First-principles data

## La2CuAuZn4SnGe (Amm2)
DFT (r2SCAN) results
unit cell volume (20 atoms): 407.2 Å³
volume per atom: 20.36 Å³

## rubidium hexafluorocobaltate(III) (C2/m)
r2SCAN+U results
unit-cell volume: 364.2 Å³
number of formula units Z: 2

## Fe2Co3Ni3 (Fmmm)
EAM (force field) results
conventional cell volume (32 atoms): 357.6 Å³
volume per atom: 11.17 Å³

## Na4SrP2 (R-3m)
DFT-PBEsol results
conventional cell volume (hexagonal axes, Z = 3): 491.7 Å³
volume per atom: 23.41 Å³

## C9H12OS5 (P-1)
r2SCAN+rVV10 results
conventional cell volume (Z = 2): 586.4 Å³

## BSbO4 (P3121)
SevenNet-0 (machine-learned potential) results
unit cell volume (Z = 3): 219.7 Å³
volume per atom: 12.21 Å³

## Nb2CN (P-3m1)
LAK results
volume of the conventional unit cell: 44.71 Å³
number of atoms in the cell: 4

## Ba3Y (P4/mmm)
DFT (r2SCAN) results
volume of the conventional unit cell (4 atoms): 217.8 Å³
volume per atom: 54.44 Å³

## Au3NbSeTe3 (R3m)
DFT (LDA) results
volume of the conventional unit cell (hexagonal axes): 670.8 Å³
number of atoms in the cell: 24
volume per atom: 27.95 Å³

## Li6O2Te (Fd-3m)
DFT (r2SCAN) results
conventional cell volume (72 atoms): 943.9 Å³

## CrB-type calcium monosilicide (Cmcm)
DFT-PBE results
unit cell volume: 190.0 Å³
number of formula units Z: 4

## TaN (P-62m)
DFT-PBEsol results
unit cell volume (6 atoms): 67.27 Å³

## RbAgMg2Sb2 (P4mm)
MS-B86bl results
unit-cell volume (Z = 1): 195.8 Å³

## Li3Sc5Se8 (R-3m)
r2SCAN+rVV10 results
conventional cell volume (hexagonal axes): 960.5 Å³
number of formula units Z: 3
volume per atom: 20.01 Å³

## rock-salt columbium carbide
SCAN results
conventional cell volume: 89.60 Å³
number of atoms in the cell: 8

## BaSP2O8 (C2/m)
DFT-PBEsol results
cell volume: 314.8 Å³
number of formula units Z: 2

## rhombohedral elemental bismuth (R-3m)
PET-MAD-S 1.6 (machine-learned potential) results
volume of the unit cell (hexagonal axes, 6 atoms): 220.8 Å³

## Cu7Cd (Fm-3m)
DFT (r2SCAN) results
unit cell volume (Z = 4): 400.2 Å³
volume per atom: 12.51 Å³

## RuTi2 (Fm-3m)
WC results
volume of the conventional unit cell: 211.9 Å³
number of formula units Z: 4

## LiMg14Ga (Amm2)
PET-OMat-S (machine-learned potential) results
volume of the unit cell: 701.7 Å³
number of atoms in the cell: 32

## CsMg2Cd2As3 (Pmmm)
PET-MAD-S 1.6+D3(BJ) (machine-learned potential) results
unit cell volume: 212.3 Å³
number of formula units Z: 1

## LuTaN3 (Pbam)
DFT (r2SCAN) results
unit-cell volume (20 atoms): 253.8 Å³
volume per atom: 12.69 Å³

## ordered Hf0.5Zr0.5Re2 (F-43m)
DFT-PBEsol results
unit cell volume (24 atoms): 407.2 Å³
volume per atom: 16.97 Å³

## Mn3Cu3SiAs2 (P-62m)
DFT (r2SCAN) results
cell volume V (Z = 1): 129.8 Å³